DFT results

1. BiSnCs2As [#46]: r2SCAN formation energy -0.50 eV/atom
2. NbVN2 [#187]: SCAN (remark: doubtful: it includes the strain energy of another functional's geometry) formation energy -1.21 eV/atom
3. L12 HfPt3 [Pm-3m]: r2SCAN formation energy -1.15 eV/atom; vs measured: HfPt3 (P63/mmc): formation enthalpy = -513 kJ/mol (298 K)
4. ThMn12-type YFe12 [I4/mmm]: r2SCAN formation energy 0.03 eV/atom
5. ZnTl2Te2 [#72]: r²SCAN+rVV10 formation energy -0.37 eV/atom
6. La6N5F3 [R-3m]: r2SCAN formation energy -2.28 eV/atom
7. IrCo7 [#225]: r2SCAN formation energy 0.01 eV/atom
8. K2SiP2 [Ibam]: r²SCAN+rVV10 formation energy -0.61 eV/atom
9. Rh3Mn2As [#164]: r2SCAN formation energy -0.47 eV/atom
10. cadmium orthoborate (Cd3(BO3)2) [#167]: r²SCAN+rVV10 formation energy -1.91 eV/atom
11. beryllium bromide (BeBr2) [#72]: r²SCAN+rVV10 formation energy -1.14 eV/atom; vs measured: formation enthalpy = -353.5 kJ/mol (298.15 K)
12. LuNi2Al3 [P6/mmm]: r2SCAN formation energy -0.68 eV/atom
13. Co2GdB2C [#139]: r2SCAN formation energy -0.38 eV/atom
14. RbTaB2O6 [Pmn21]: PBE formation energy -2.59 eV/atom
15. LaSBr [P21/c]: PBE formation energy -2.16 eV/atom
16. Sn3Pt5Mg5Y2 [#156]: PBE formation energy -0.78 eV/atom
17. Li2Ag5In [P4/mmm]: r2SCAN formation energy -0.15 eV/atom
18. Li11Ir7Pt4Ga22 [I4/mmm]: r2SCAN formation energy -0.58 eV/atom
19. MoGdC2 [#62]: r2SCAN formation energy -0.30 eV/atom
20. elpasolite K2LiScF6 [Fm-3m]: r2SCAN formation energy -3.61 eV/atom
21. Hg(ClO2)Br [P1]: r2SCAN formation energy -0.10 eV/atom
22. Ru3ZrB [#221]: r2SCAN formation energy -0.50 eV/atom
23. Ga5Os3Y4 [#38]: r2SCAN formation energy -0.52 eV/atom
24. ErPS [Pnma]: r2SCAN formation energy -1.80 eV/atom